Computed values

crystal	symmetry	method	result
RbNaFe₂O₄	P2₁, #4	PBE	conventional cell volume 247.8 Å³; number of atoms in the cell 16
AgRuF₅	C2/c, #15	r2SCAN	conventional cell volume 429.8 Å³; number of formula units Z 4; volume per atom 15.35 Å³
Cu₃Pa₇O₁₉	P6₃/m, #176	r2SCAN	conventional cell volume (58 atoms) 876.4 Å³
P₄Se₃	R-3m, #166	vdW-DF	conventional cell volume (hexagonal axes, 21 atoms) 491.4 Å³
beta-PrIr₂Si₂	-	r2SCAN	conventional cell volume 173.0 Å³; number of atoms in the cell 10
Ba2Zn3Si	Fmmm	r2SCAN	conventional cell volume (48 atoms) 1329 Å³; volume per atom 27.69 Å³
delta′-NbN	P6₃/mmc, #194	PBEsol	conventional cell volume (4 atoms) 42.46 Å³; volume per atom 10.61 Å³
Ba₂ZrPbO₆	Fm-3m, #225	PET-OMat-S (machine-learned potential)	conventional cell volume (Z = 4) 629.9 Å³
Ca₅Ag₄Al	P4/mmm, #123	PBEsol	conventional cell volume (10 atoms) 242.6 Å³
cubic CaF₂	-	WC	conventional cell volume 160.2 Å³; number of formula units Z 4
oP10-FeB₄	-	MACE-MPA-0 (machine-learned potential)	conventional cell volume 70.39 Å³; number of formula units Z 2; volume per atom 7.039 Å³
K₂B₂OS₄	Pbcn, #60	HSE06	conventional cell volume 963.0 Å³; number of formula units Z 4; volume per atom 26.75 Å³
ScAu₂	I4/mmm, #139	revTPSS	conventional cell volume 107.5 Å³; number of formula units Z 2; volume per atom 17.91 Å³
Zr2AlB	R-3m	PBEsol+SOC	conventional cell volume (hexagonal axes, 12 atoms) 213.6 Å³
CoAl3	Cmcm	LDA	conventional cell volume (Z = 4) 210.7 Å³
LaPtIrGe₂	I-4m2, #119	HSE06	conventional cell volume (Z = 2) 185.9 Å³; volume per atom 18.59 Å³
Cs₃ScF₆	I4/m, #87	PET-MAD-S 1.6 (machine-learned potential)	conventional cell volume (20 atoms) 436.3 Å³; volume per atom 21.81 Å³
alpha-PbO	-	r²SCAN+rVV10	conventional cell volume (Z = 2) 79.44 Å³
Hf₂CB	R-3m, #166	PBEsol	conventional cell volume (hexagonal axes, 12 atoms) 155.8 Å³; volume per atom 12.98 Å³
W2Nb2CN	P3m1	OFR2	conventional cell volume 78.06 Å³; number of formula units Z 1; volume per atom 13.01 Å³
Mg₂SnSiN₄	I-4, #82	PET-OMat-S (machine-learned potential)	conventional cell volume (16 atoms) 200.3 Å³; volume per atom 12.52 Å³
Sr₁₆CoSc₇W₈O₄₈	P1, #1	r²SCAN+U	conventional cell volume 1034 Å³; number of atoms in the cell 80
GaB3N3As	P3m1	HSE12s	conventional cell volume (Z = 1) 72.04 Å³; volume per atom 9.005 Å³
ilmenite ZnSnO₃	-	SevenNet-l3i5 (machine-learned potential)	conventional cell volume (hexagonal axes, Z = 6) 357.9 Å³
cubic Li₃Bi	Fm-3m, #225	PBEsol+SOC	conventional cell volume 294.8 Å³; number of formula units Z 4
GeSb₂Se₂Te₂	R3m, #160	rev-vdW-DF2	conventional cell volume (hexagonal axes, Z = 3) 597.4 Å³
Nb4CuSn2B	I4/mcm	r2SCAN	conventional cell volume 535.4 Å³; number of formula units Z 4; volume per atom 16.73 Å³
V	Im-3m	PBEsol	conventional cell volume 25.93 Å³; number of atoms in the cell 2
CoNi3Cu2Sn2	Fmmm	PBEsol	conventional cell volume (32 atoms) 407.4 Å³
MgIr₃In₂	P4/mmm, #123	r2SCAN	conventional cell volume (6 atoms) 96.30 Å³; volume per atom 16.05 Å³
Pd₄PtAg₄	I4/mmm, #139	SG4	conventional cell volume 277.1 Å³; number of formula units Z 2
MgCdZnTe₃	R3m, #160	HSEsol	conventional cell volume (hexagonal axes, Z = 3) 569.0 Å³